Simulation summary

| crystal | symmetry | method | permittivity at 633 nm (ε1) | permittivity at 633 nm (ε2) |
|---|---|---|---|---|
| In3Cu3Mg2 | P6_3/mcm | r²SCAN | -19 | 27 |
| NiFe15 | Pm-3m | r²SCAN | -2.0 | 19 |